Calculated properties

- Ni3RhIr (space group P-1, triclinic): r²SCAN modulus of the Ni atomic spin moment with SO coupling 0.87 μ_B, modulus of the Rh atomic spin moment with SO coupling 0.64 μ_B, modulus of the Ir atomic spin moment with SO coupling 0.52 μ_B, net spin moment with SOC 3.55 μB per formula unit
- Cr2TeSe2 (space group Immm): r²SCAN modulus of the Cr atomic spin moment with SO coupling 3.06 μ_B, modulus of the Te atomic spin moment with SO coupling 0.16 μ_B, modulus of the Se atomic spin moment with SO coupling 0.20 μ_B, net spin moment with SOC 6.02 μB per formula unit
- BiCrI6 (space group C2): r2SCAN+U+rVV10 modulus of the Cr atomic spin moment with SO coupling 3.21 μ_B, net spin moment with SOC 3.02 μB per formula unit
- Tl2PbCuCl6 (space group I4mm, tetragonal): r2SCAN+rVV10 modulus of the Cu atomic spin moment with SO coupling 0.18 μ_B